First-principles data

Q: What does r2SCAN give for Sc8MgHf2 (space group #12)?
A: The Hf quadrupolar coupling constant C_Q (absolute value) is 530 MHz and the highest NQR transition frequency for Hf is 105 MHz.

Task: estimate the r2SCAN result for tetragonal HfO2.
Answer: ε_elec from r2SCAN 4.73
Experimentally, HfO2 (phase not stated) has an electronic permittivity of 4 (from refractive index squared).